DFT results

Task: estimate the RPBE result for a (001)-oriented surface of Fe₃Pt₃V₂ (space group P4/mmm, #123) (slab: large).
Answer: RPBE-calculated oxygen adsorption energy ΔE_O* -0.702 eV